Simulation summary

Crystal, Symmetry, System, Functional, Remark, Result
tetragonal CaNdNi4P4, P4/mmm, -, r²SCAN, -, heat of formation -1.0 eV atom⁻¹
trigonal InBi4Te7, P-3m1, "W_{Bi} (site 1 of 2), 25% W", r²SCAN+SOC, -, electronic density of states near the Fermi level (within about 0.4 eV) 0.453 states/eV per atom
monoclinic SrBiBS4, C2/m, -, MACE-MPA-0 (machine-learned potential), -, lowest zone-center optical phonon frequency (negative if imaginary) 25.51 cm^-1
monoclinic Pt(NH3)2(OH)Cl·H2O, P2_1/c, -, r²SCAN+rVV10, -, E_coh (SOC) 3.56 eV atom⁻¹
orthorhombic GdCuO3, Pnma, -, r²SCAN and HSE06, -, ion-clamped dielectric constant 6.33; phonon contribution to the static permittivity 7.98; refractive index 2.52; birefringence 0.431; below-gap reflectance 0.186; electronic part of the polarisability (αel) 8.87 Å³ per formula unit
Y4Ni3Bi8, P-4m2, -, r²SCAN+rVV10, -, real permittivity ε′ at 633 nm 0.15; imaginary permittivity ε″ at 633 nm 10
tetragonal Y2NiPt3Al4, P-4m2, -, r²SCAN, -, total magnetic moment per atom 0.0 μB per atom
orthorhombic TiTe3, Cmcm, -, r²SCAN+rVV10, -, intraband plasma frequency 3.53 eV; root mean square (RMS) electron velocity on the Fermi surface 6.71 ×10⁵ m/s; bulk resistivity × electron mean free path 29.5 ×10⁻¹⁶ Ω m²; lowest free-carrier plasma energy 0.73 eV; largest principal plasma frequency 5.46 eV; ρ × λ (best axis) 14.3 ×10⁻¹⁶ Ω m²
Pd9Cu2Zn, P4/mmm, "Cd substituting for Zn, 1 in 4", rMS-RPBEl, -, electronic density of states near the Fermi level (within about 0.4 eV) 0.892 states/eV per atom
orthorhombic Mg2InSbN4, Pmn2_1, "C_{N}, site 2a at 0 0.35 0.1", r²SCAN with HSE06 band edges, -, emission bandwidth at 300 K for hole capture by a center of charge -1 0.42 eV
Fm-3m Pd(100) on R-3m Th3N4(0001), -, -, r²SCAN+rVV10, -, d_min (film–substrate) 2.02 Å; interface dipole Δ 1.03 eV
trigonal Si3N4(10-10)/cubic FeSi(110) stack, -, -, r²SCAN+rVV10, -, W_sep 2.98 J m⁻²; d_min (film–substrate) 1.73 Å; interface dipole Δ -0.94 eV
rhombohedral Sc3InS6, R3, "In_{Sc}, site 3a at 0 0 0, in the growth that favours it most", r²SCAN with HSE06 band edges, further charges may be stable, "E_f(q = +4, EF = E_VBM) -0.47 eV; E_f(q = +3, EF = E_VBM) 0.08 eV; E_f(q = +2, EF = E_VBM) 0.22 eV; E_f(q = 0, EF = E_VBM) -0.06 eV"
orthorhombic RbCaBr3, Pnma, -, r²SCAN+rVV10, -, mean Bader effective charge QB of Rb 0.86 e; mean Bader effective charge QB of Ca 1.56 e; mean Bader effective charge QB of Br -0.81 e
cubic KNaCaSn, F-43m, -, PET-MAD-S 1.6 (machine-learned potential), -, longitudinal sound velocity vl (polycrystalline) 3.737 km s⁻¹; transverse elastic wave velocity in the polycrystal 2.182 km s⁻¹; Debye temperature (elastic) 231.1 K
Fm-3m LuS(100) on I4/m XeIF7(001), -, -, r²SCAN+rVV10, this method failed a lab check: work of separation, W_sep 5.07 J m⁻²